DFT results

Co1 Fe2 (space group No. 139), under an applied pressure of 4 GPa / r²SCAN / lowest ω_opt(Γ) (< 0 if imaginary): 254.4 cm⁻¹
lithium trivanadate (LiV3O8) (space group No. 11) / GW (G₀W₀@r²SCAN) / calculated electronic band gap: 3.02 eV
In1 Pt2 Ta2 (space group No. 139) / PBEsol / electronic density of states near the Fermi level (within about 0.2 eV): 0.434 states/eV per atom / Drude ħω_p (rms average over x, y and z): 4.571 eV / free-carrier plasma energy in the ab plane: 5.097 eV / c-axis Drude plasma frequency: 3.275 eV / mean ρ0 × λ over crystal directions: 14.35 10⁻¹⁶ Ω m² / in-plane ρλ product: 11.64 10⁻¹⁶ Ω m²
F6 Ni1 Re1 (space group No. 148) / r²SCAN+U shifted to the HSE06 gap / real part of the refractive index at 589 nm with the electric field perpendicular to c: 1.64 / refractive index at 589 nm for light polarized along c: 1.66
Mn2CoZn (space group P4mm), at 2.5 GPa / HSE06 / magnetic moment per atom: 2.51 μ_B/atom
Fe2OCl2 (space group Fddd) / HSE06 / calculated min. direct gap: 3.52 eV
Ag1 Nb1 S3 (space group No. 63), electron carriers / r²SCAN with spin–orbit coupling (remark: The undoped crystal's own electrons and holes change the coefficient by 10 μV/K or more up to 10²⁰ per cm³ at 300 K, up to 10²⁰ at 600 K and up to 10²⁰ at 900 K, and the second set's often at heavier doping and lower temperature too. Those values, of which some even have their sign reversed, hang on the overlap, and on giving electrons and holes the same relaxation time. r2SCAN can close a real gap. HSE06 gives these bands a gap of 0.29 eV) / thermopower at 600 K for a doping level of 1e+18 cm⁻³: 21 μV/K / thermopower at 600 K for a doping level of 1e+19 cm⁻³: 12 μV/K / thermopower at 600 K for a doping level of 1e+20 cm⁻³: -67 μV/K / thermopower at 600 K for a doping level of 1e+21 cm⁻³: -59 μV/K
B32 Fe8 Ga2 O1 Sc6 (space group No. 8), spin polarisation off / r²SCAN / volume: 8.6 Å³/atom
Cd2 Cu1 F9 K3 (space group No. 12) / r²SCAN / volume: 15.3 Å³/atom
LaHfSbO6 (space group P312), -0.5% biaxial strain in the (11-20) plane / r²SCAN / strong-absorption onset (α = 10 μm⁻¹): 5.014 eV / 589 nm reflectivity: 10.96 % / index of refraction n for 589 nm light: 1.990 / optical extinction coefficient at a wavelength of 589 nm: 0.000 / index of refraction n for 193 nm light: 2.322 / optical extinction coefficient at a wavelength of 193 nm: 0.472
bilayer PtS2 / r²SCAN+rVV10 (remark: this method failed a lab check: work of separation) / work of adhesion: 0.328 J m⁻²
Bi1 F5 Sn1 (space group No. 8) / r²SCAN / per-atom electron population of the occupied Sn(5p) states: 0.8 / VBM-referenced center of mass of the occupied Sn 5p partial DOS: -3.69 eV / per-atom electron population of the occupied F(2p) states: 5.6 / VBM-referenced center of mass of the occupied F 2p partial DOS: -3.90 eV
Au3InGa7 (space group R-3c) / r²SCAN / orbital-resolved DOS at EF for Au 5d (eV⁻¹ per Au atom): 0.075 / orbital-resolved DOS at EF for In 5s (eV⁻¹ per In atom): 0.19 / orbital-resolved DOS at EF for In 5p (eV⁻¹ per In atom): 0.31 / orbital-resolved DOS at EF for Ga 4s (eV⁻¹ per Ga atom): 0.092 / orbital-resolved DOS at EF for Ga 4p (eV⁻¹ per Ga atom): 0.35
Nb3 Ta4 W1 (space group No. 123) / LDA / calculated electronic band gap: 0.00 eV
Au2 Zn3 (space group No. 164) / r²SCAN / intensity reflection coefficient at 450 nm: 61 % / intensity reflection coefficient at 550 nm: 64 % / intensity reflection coefficient at 633 nm: 61 % / intensity reflection coefficient at 650 nm: 60 %
As1 In1 Te1 Zn1 (space group No. 160), (11-20)-oriented surface / r²SCAN+rVV10 / surface semilocal EA: 4.43 eV / surface ionization energy (IE) calculated with a semilocal XC functional: 5.20 eV